First-principles data

intermetallic MgCd2Sn (space group P4/mmm), on the lattice of MgAg2Sn by r²SCAN → electronic DOS in a window of about ±0.2 eV centered on the Fermi energy 0.306 states/eV per atom, mean Fermi velocity ⟨vF⟩ 13.08 10⁵ m/s, isotropically averaged Drude plasma energy 9.098 eV, bare in-plane plasma frequency ωp,ab 8.941 eV, c-axis unscreened plasma energy 9.404 eV, direction-averaged ρλ 8.848 10⁻¹⁶ Ω m²
2D heterostructure Sb2Te2Se/HfSe2 by r2SCAN+rVV10 → interlayer binding energy 14.64 meV/Å², d_int 3.517 Å, potential step due to the interface dipole -0.126 eV
intermetallic Y5Co5Ga (space group Cmcm) by PBEsol+DMFT at 600 K with a fixed double counting → proportion of states on the magnetic ions at the poorer edge of the DMFT band gap, defined as 0 if the gap is absent or set by a broad band 0.00 %
C8H12N6O4 (space group P21/c) by r2SCAN+rVV10 → E_hull 192 meV per atom, cohesive energy 4.68 eV per atom, volumetric mass density 1.53 g/cm3
intermetallic Hf2RuPt5 (space group Pbam) by r²SCAN → C_abs/V of a small sphere in water (400–700 nm) 7.5 μm²/μm³, C_abs/V of a small sphere in water (700–1350 nm) 4.4 μm²/μm³
Ca3Ga2Si (calcium gallium silicide) (space group Pnma) by r²SCAN → resistivity–mean free path product along the worst axis 89.2 ×10⁻¹⁶ Ω m²
Sn3F8 (tin fluoride) (space group P21/c), S-for-F substitution, site 4e at 0.31 0.04 0.14 by r2SCAN+rVV10 with HSE06 band edges → acceptor ionization energy (0/-) 1.68 eV, charge-state transition level (0/-) under the CBM 2.82 eV
ordered Ga0.375Al0.625 (space group Fmmm) by r²SCAN → C11 103 GPa, C12 65.7 GPa, C13 59.2 GPa, C22 110 GPa, C23 70.9 GPa, C33 103 GPa
intermetallic SrAu (space group P21/m) by r²SCAN → mean Bader basin volume V_Bader of Sr 21.1 Å^3, mean Bader basin volume V_Bader of Au 37.7 Å^3
tetragonal MgF2(100)/monoclinic Ga2O3(100) by r2SCAN+rVV10 → ideal work of separation (W_sep) 0.734 J m-2, closest atomic contact across the interface 1.95 Å, interface dipole potential step ΔV 1.20 eV
intermetallic InGa5 (space group Cmmm) by r²SCAN → R at λ = 450 nm 92 %, R at λ = 550 nm 92 %, R at λ = 633 nm 91 %, R at λ = 650 nm 91 %
thortveitite-type Ca2As2O7 (space group C2/m) by r²SCAN → volumetric mass density 3.59 g/cm3, signed distance to the hull of all other phases (positive above) 9 meV per atom, cohesive energy 4.98 eV per atom